HSE06 predicts that RbSr3Cu12O16 [C2/m, #12] has a mass per unit volume of 5.00 g/cm³.
r2SCAN gives aluminium oxyfluoride (AlOF) [Pmmn, #59] a mass per unit volume of 3.39 g/cm³, an energy relative to the most stable decomposition products of 66 meV/atom and an atomisation energy per atom of 5.93 eV/atom.
r2SCAN predicts that PrIr2Si2 [P4/nmm] has a mass per unit volume of 11.16 g/cm³, an energy relative to the most stable decomposition products of 25 meV/atom and a Fermi-level density of states of 0.49 per eV per atom.
r²SCAN+rVV10 gives a-Ag22Se78 (remark: a learned potential made the glass) a mass density ρm of 5.517 g/cm³, a modulus of elasticity in tension of 22.685 GPa, a mean coordination number (MCN) of 3.240, an average distance between bonded atoms of 2.578 Å and a formation energy of 0.058 eV/atom.
r²SCAN+rVV10 gives amorphous Al78Hf22 oxide (remark: a learned potential made the glass) a mass density ρm of 4.892 g/cm³, a modulus of elasticity in tension of 150.990 GPa, a ⟨CN_cation⟩ of 4.965, an average distance between bonded atoms of 1.891 Å and a formation energy of -3.345 eV/atom.
r2SCAN predicts that TlRhO3 [Pnma] has a mass per unit volume of 10.10 g/cm³, an energy relative to the most stable decomposition products of 58 meV/atom, an atomisation energy per atom of 4.03 eV/atom and a Fermi-level density of states of 0.06 per eV per atom.
r2SCAN gives Sm4CdZnPd2O12 [P-1] a mass per unit volume of 7.92 g/cm³ and an energy relative to the most stable decomposition products of 15 meV/atom.
r²SCAN+rVV10 gives a-Ge31Sb30Te14Se25 (remark: a learned potential made the glass) a mass density ρm of 5.405 g/cm³, a modulus of elasticity in tension of 29.409 GPa, a mean coordination number (MCN) of 3.000, an average distance between bonded atoms of 2.656 Å and a formation energy of -0.007 eV/atom.
r²SCAN+rVV10 gives a-Al0.6La0.33Mg0.07O1.047N0.278 (remark: a learned potential made the glass) a mass density ρm of 4.481 g/cm³, a modulus of elasticity in tension of 113.473 GPa, a ⟨CN_cation⟩ of 5.054, an average distance between bonded atoms of 2.141 Å and a formation energy of -2.938 eV/atom.
r²SCAN+U gives Ti5V6O16 [R-3m] a mass per unit volume of 4.37 g/cm³, an energy relative to the most stable decomposition products of 73 meV/atom and a Fermi-level density of states of 0.10 per eV per atom.
r2SCAN predicts that a-Mo51Si49 (remark: a learned potential made the glass) has a dens. of 7.17 g/cm³.
r2SCAN predicts that CdIn2GeN4 [Cmc21, #36] has a mass per unit volume of 6.81 g/cm³, an energy relative to the most stable decomposition products of 35 meV/atom and an atomisation energy per atom of 3.68 eV/atom.
r²SCAN+rVV10 gives Hg2Cd5Zn2Te3Se6 [C2, #5] a mass per unit volume of 6.25 g/cm³, an energy relative to the most stable decomposition products of 32 meV/atom and an atomisation energy per atom of 2.52 eV/atom.
r2SCAN gives MoAlGe [Fdd2, #43] a mass per unit volume of 7.25 g/cm³, an energy relative to the most stable decomposition products of 9 meV/atom, an atomisation energy per atom of 4.62 eV/atom and a Fermi-level density of states of 0.58 per eV per atom.
a learned potential predicts that a-Ge20Si19Te20.1S40.9 has a ρ_mass of 3.082 g/cm³, a number of atoms per unit volume of 31.649 atoms/nm³ and an average CN of 2.814.
r²SCAN+rVV10 predicts that a-Si0.76Ca0.24O0.67N0.726 (remark: a learned potential made the glass) has a dens. of 2.88 g/cm³.
r²SCAN+rVV10 predicts that a-Ge30As32Te38 (remark: a learned potential made the glass) has a mass density ρm of 5.271 g/cm³, a modulus of elasticity in tension of 27.204 GPa, a mean coordination number (MCN) of 2.937, an average distance between bonded atoms of 2.589 Å and a formation energy of 0.081 eV/atom.
r²SCAN+rVV10 gives CsKSn2O3 [R-3m, #166] a mass per unit volume of 4.68 g/cm³, an energy relative to the most stable decomposition products of 42 meV/atom and an atomisation energy per atom of 4.05 eV/atom.
r²SCAN+rVV10 predicts that amorphous Si80Mg20 oxide (remark: a learned potential made the glass) has a dens. of 2.40 g/cm³.
r2SCAN gives Ba24RhSn7O40 [I-4] a mass per unit volume of 5.90 g/cm³ and an atomisation energy per atom of 5.14 eV/atom.
r²SCAN+rVV10 predicts that AgCuCdSnSe4 [I-4, #82] has a mass per unit volume of 5.79 g/cm³, an energy relative to the most stable decomposition products of 13 meV/atom and an atomisation energy per atom of 3.27 eV/atom.
r²SCAN+D3(BJ) gives SnNBr [R-3m, #166] a mass per unit volume of 6.250 g/cm³, a ⟨dNN⟩ of 2.392 Å, a lattice parameter a of 3.583 Å, a c lattice constant of 30.49 Å and an average distance from the Sn site to its 4 nearest neighbors of 2.180 Å.
r²SCAN+rVV10 predicts that FeSeS [Pmn21, #31] has a mass per unit volume of 6.24 g/cm³, an energy relative to the most stable decomposition products of 23 meV/atom and an atomisation energy per atom of 4.00 eV/atom.
r2SCAN predicts that Cu7Au [P-6m2] has a mass per unit volume of 10.78 g/cm³, a ⟨dNN⟩ of 2.552 Å, a lattice parameter a of 5.200 Å, a c lattice constant of 4.221 Å and an average distance from the Au site to its 12 nearest neighbors of 2.612 Å.